We ran HSE06 hybrid DFT on BiGaF6 in R-3 and found that its calculated least direct gap is 6.67 eV, its calculated band gap with spin-orbit coupling is 5.68 eV and its calculated least direct gap with spin-orbit coupling is 5.94 eV.
When monoclinic LaTaO4 in P21/c is calculated with r2SCAN meta-GGA, the rms displacement at 298 K (O, a) is 0.087 Å, the rms displacement at 298 K (O, b) is 0.084 Å and the rms displacement at 298 K (O, c) is 0.081 Å.
When Cr3GeP in Cmcm is calculated with SevenNet-0 (machine-learned potential), the bulk modulus is 157 GPa.
When a substitutionally disordered alloy of Gd2Ti0.5Sn1.5O7 in Fd-3m is calculated with r2SCAN meta-GGA, the mean sizes of spin moments in atomic spheres (Gd) is 6.85 μB.